Computed values

trigonal BaCa$_{2}$Sb$_{2}$ (barium calcium antimonide) (space group P$\bar{3}$m1) by r2SCAN + SOC (remark: The undoped crystal's own electrons and holes change the coefficient by 10 μV/K or more up to 10¹⁸ per cm³ at 900 K, and the second set's often at heavier doping and lower temperature too. Those values hang on the gap, and on giving electrons and holes the same relaxation time. r2SCAN usually makes a gap too narrow. HSE06 gives these bands a gap of 1.62 eV) => Seebeck coefficient S$_{a}$ of the undoped material at 900 K -636 μV/K, thermoelectric power of the undoped crystal parallel to the c axis at 900 K -374 μV/K
hexagonal YAl$_{3}$C$_{3}$ (yttrium aluminum carbide) (space group P6$_{3}$/mmc) by r2SCAN + SOC (remark: The undoped crystal's own electrons and holes change the coefficient by 10 μV/K or more up to 10¹⁸ per cm³ at 300 K, up to 10¹⁹ at 600 K and up to 10²⁰ at 900 K, and the second set's often at heavier doping and lower temperature too. Those values, of which some even have their sign reversed, hang on the gap, and on giving electrons and holes the same relaxation time. r2SCAN usually makes a gap too narrow. HSE06 gives these bands a gap of 0.60 eV) => Seebeck coefficient S$_{a}$ of the undoped material at 300 K -375 μV/K, Seebeck coefficient S$_{a}$ of the undoped material at 600 K -266 μV/K, Seebeck coefficient S$_{a}$ of the undoped material at 900 K -217 μV/K, thermoelectric power of the undoped crystal parallel to the c axis at 300 K 300 μV/K, thermoelectric power of the undoped crystal parallel to the c axis at 600 K 177 μV/K
pyrostilpnite silver thioantimonite by r2SCAN + SOC => undoped Seebeck coefficient along the best-conducting direction at 900 K -398 μV/K, Seebeck coeff. (intrinsic, 2nd most conductive direction, 900 K) -617 μV/K, intrinsic thermopower along the third most conductive direction at 900 K -430 μV/K
rhombohedral Bi$_{3}$SbTe$_{6}$ (space group R$\bar{3}$m) by HSE06 + SOC => intrinsic Seebeck coefficient at 300 K 65 μV/K, intrinsic Seebeck coefficient at 600 K 25 μV/K, intrinsic Seebeck coefficient at 900 K 8 μV/K
orthorhombic BaCaMgBi$_{2}$ intermetallic (space group Cmc2$_{1}$) by HSE06 + SOC => Seebeck coefficient S$_{a}$ of the undoped material at 300 K -247 μV/K, Seebeck coefficient S$_{a}$ of the undoped material at 600 K -197 μV/K, Seebeck coefficient S$_{a}$ of the undoped material at 900 K -170 μV/K, Seebeck coefficient S$_{b}$ of the undoped material at 600 K 77 μV/K, Seebeck coefficient S$_{b}$ of the undoped material at 900 K 75 μV/K
tetragonal CdAg$_{2}$GeTe$_{4}$ (space group I$\bar{4}$) by r2SCAN + SOC (remark: The undoped crystal's own electrons and holes change the coefficient by 10 μV/K or more up to 10¹⁸ per cm³ at 300 K, up to 10¹⁹ at 600 K and up to 10²⁰ at 900 K, and the second set's often at heavier doping and lower temperature too. Those values, of which some even have their sign reversed, hang on the gap, and on giving electrons and holes the same relaxation time. r2SCAN usually makes a gap too narrow. HSE06 gives these bands a gap of 0.61 eV) => intrinsic Seebeck coefficient at 300 K -255 μV/K, intrinsic Seebeck coefficient at 600 K -129 μV/K, intrinsic Seebeck coefficient at 900 K -63 μV/K
rhombohedral BiAsTeSe$_{2}$ (space group R3m) by HSE06 + SOC => intrinsic Seebeck coefficient at 300 K -219 μV/K, intrinsic Seebeck coefficient at 600 K -105 μV/K, intrinsic Seebeck coefficient at 900 K -66 μV/K
rhombohedral zirconium monobromide (space group R$\bar{3}$m) by r2SCAN + SOC (remark: The undoped crystal's own electrons and holes change the coefficient by 10 μV/K or more up to 10²⁰ per cm³ at 300 K, up to 10²⁰ at 600 K and up to 10²⁰ at 900 K, and the second set's often at heavier doping and lower temperature too. Those values, of which some even have their sign reversed, hang on the gap, and on giving electrons and holes the same relaxation time. r2SCAN usually makes a gap too narrow. HSE06 gives these bands a gap of 0.13 eV) => Seebeck coefficient S$_{a}$ of the undoped material at 600 K -9 μV/K, Seebeck coefficient S$_{a}$ of the undoped material at 900 K -18 μV/K, thermoelectric power of the undoped crystal parallel to the c axis at 300 K -230 μV/K, thermoelectric power of the undoped crystal parallel to the c axis at 600 K -256 μV/K, thermoelectric power of the undoped crystal parallel to the c axis at 900 K -275 μV/K